TaWTi2 (space group Fm-3m) was studied in DFT-PBEsol, where its bulk modulus B_0 equals 180 GPa.
Within DFT-PBEsol, cubic Laves phase LaPt2 is found to have a bulk modulus B_0 of 165 GPa.
Within DFT-PBE, HfGeS (space group P4/nmm, #129) is found to have a bulk modulus B_0 of 124 GPa.
Within r2SCAN+rVV10, Cs2LiBiF6 (space group Fm-3m, #225) (no spin) is found to have a bulk modulus B_0 of 42 GPa.
Within DFT-r2SCAN, GdBiF6 (space group Pmc21) is found to have a bulk modulus B_0 of 118 GPa.
Within PET-OMAD-S (machine-learned potential), RhPt (space group P4/mmm, #123) is found to have a bulk modulus B_0 of 280 GPa.
Within DFT-r2SCAN, KAgO2 (space group Cmcm, #63) is found to have a bulk modulus B_0 of 35 GPa.
Within DFT-r2SCAN, MoAl5 (space group P6322, #182) is found to have a bulk modulus B_0 of 133 GPa.
Within SevenNet-l3i5 (machine-learned potential), IrPtNiAl3 (space group P4mm) is found to have a bulk modulus B_0 of 188 GPa.
Within DFT-PBE, Ce2FeCo3 (space group R-3m, #166) (no spin) is found to have a bulk modulus B_0 of 141 GPa.
Within SevenNet-0 (machine-learned potential), Nb2S5 (space group Pmmn) is found to have a bulk modulus B_0 of 55 GPa.
HgZn2SSe2 (space group I-4m2, #119) was studied in PET-OMat-S (machine-learned potential), where its bulk modulus B_0 equals 54 GPa.
HfBe2 (space group P6/mmm, #191) was studied in DFT-r2SCAN, where its bulk modulus B_0 equals 131 GPa.
Within DFT-PBEsol, ordered Ga0.5Al0.5As (space group P-4m2, #115) is found to have a bulk modulus B_0 of 71 GPa.
Within DFT-PBE, cubic BAs (space group F-43m) is found to have a bulk modulus B_0 of 132 GPa. Measurements on it find a bulk modulus of 142 GPa (cubic, single crystal).
Within PET-OMAD-S (machine-learned potential), defect chalcopyrite CdAl2S4 (space group I-4) is found to have a bulk modulus B_0 of 41 GPa. Experimentally, CdAl2S4 (I-4) has a bulk modulus of 44.6 GPa (tetragonal).